DFT results

Q: What does r2SCAN meta-GGA give for Co$_{2}$IrSc$_{3}$Sn$_{3}$ (#189)?
A: The shear modulus is 54.0 GPa, the Young's modulus E is 139 GPa, the Poisson's ratio (μ) is 0.29, the mass density is 8.01 g cm⁻³, the bulk modulus −V(∂P/∂V) is 106 GPa and the universal elastic anisotropy (A$_{U}$) is 0.96.

Task: estimate the r2SCAN meta-GGA result for B$_{2}$CrTa$_{2}$ (#127).
Answer: shear modulus 223 GPa, Young's modulus E 535 GPa, Poisson's ratio (μ) 0.20, mass density 12.8 g cm⁻³, bulk modulus −V(∂P/∂V) 296 GPa and universal elastic anisotropy (A$_{U}$) 0.07

Task: estimate the r2SCAN meta-GGA result for AlAu$_{3}$Cu (#63).
Answer: shear modulus 26.7 GPa, Young's modulus E 75.6 GPa, Poisson's ratio (μ) 0.42, mass density 14.5 g cm⁻³, bulk modulus −V(∂P/∂V) 150 GPa and universal elastic anisotropy (A$_{U}$) 4.2

Task: estimate the r2SCAN meta-GGA result for Zr2PdCu3Al2 (P3m1).
Answer: shear modulus 69.7 GPa, Young's modulus E 180 GPa, Poisson's ratio (μ) 0.29, mass density 7.02 g cm⁻³, bulk modulus −V(∂P/∂V) 142 GPa and universal elastic anisotropy (A$_{U}$) 0.06

Q: What does r2SCAN meta-GGA give for GeSe$_{2}$Y$_{3}$ (#71)?
A: The shear modulus is 51 GPa and the Young's modulus E is 126 GPa.

Q: What does r2SCAN meta-GGA give for Al$_{8}$RhY$_{2}$ (#123)?
A: The shear modulus is 72.4 GPa, the Young's modulus E is 173 GPa, the Poisson's ratio (μ) is 0.19, the mass density is 4.08 g cm⁻³, the bulk modulus −V(∂P/∂V) is 93.4 GPa and the universal elastic anisotropy (A$_{U}$) is 0.03.

Task: estimate the r2SCAN meta-GGA result for AlRh$_{2}$Zn (#51).
Answer: shear modulus 103 GPa, Young's modulus E 264 GPa, Poisson's ratio (μ) 0.28, mass density 9.37 g cm⁻³, bulk modulus −V(∂P/∂V) 205 GPa and universal elastic anisotropy (A$_{U}$) 0.16

Q: What does r2SCAN meta-GGA give for Zr4InSnC2 (P-6m2)?
A: The shear modulus is 89.6 GPa, the Young's modulus E is 219 GPa, the Poisson's ratio (μ) is 0.22, the mass density is 7.08 g cm⁻³, the bulk modulus −V(∂P/∂V) is 132 GPa and the universal elastic anisotropy (A$_{U}$) is 0.00.

Q: What does r2SCAN meta-GGA give for SnGeAs2 (Ima2)?
A: The shear modulus is 32.3 GPa, the Young's modulus E is 83.1 GPa, the Poisson's ratio (μ) is 0.29, the mass density is 6.22 g cm⁻³, the bulk modulus −V(∂P/∂V) is 61.8 GPa and the universal elastic anisotropy (A$_{U}$) is 3.2.

Task: estimate the r2SCAN meta-GGA result for AlInO$_{3}$ (#62).
Answer: shear modulus 118 GPa, Young's modulus E 301 GPa, Poisson's ratio (μ) 0.27, mass density 6.44 g cm⁻³, bulk modulus −V(∂P/∂V) 218 GPa and universal elastic anisotropy (A$_{U}$) 0.17

Task: estimate the r2SCAN meta-GGA result for Ga$_{2}$Ti$_{7}$ (#164).
Answer: shear modulus 48.6 GPa, Young's modulus E 127 GPa, Poisson's ratio (μ) 0.31, mass density 5.31 g cm⁻³, bulk modulus −V(∂P/∂V) 109 GPa and universal elastic anisotropy (A$_{U}$) 0.85

Task: estimate the r2SCAN meta-GGA result for MnRhZn$_{2}$ (#225).
Answer: shear modulus 55.4 GPa, Young's modulus E 147 GPa, Poisson's ratio (μ) 0.33, mass density 8.80 g cm⁻³, bulk modulus −V(∂P/∂V) 146 GPa and universal elastic anisotropy (A$_{U}$) 6.3

Task: estimate the r2SCAN+rVV10 result for In$_{3}$NbSn (#166).
Answer: shear modulus 51 GPa and Young's modulus E 123 GPa

Q: What does r2SCAN+U give for VO (Pmmn)?
A: The shear modulus is 105 GPa and the Young's modulus E is 264 GPa.

Q: What does r2SCAN meta-GGA give for AlCu$_{12}$Ga$_{3}$ (#123)?
A: The shear modulus is 47.1 GPa, the Young's modulus E is 128 GPa, the Poisson's ratio (μ) is 0.36, the mass density is 8.55 g cm⁻³, the bulk modulus −V(∂P/∂V) is 150 GPa and the universal elastic anisotropy (A$_{U}$) is 3.6.

Q: What does r2SCAN meta-GGA give for TiPt6Zn (P4/mmm)?
A: The shear modulus is 97.7 GPa, the Young's modulus E is 259 GPa, the Poisson's ratio (μ) is 0.32, the mass density is 17.9 g cm⁻³, the bulk modulus −V(∂P/∂V) is 247 GPa and the universal elastic anisotropy (A$_{U}$) is 0.24.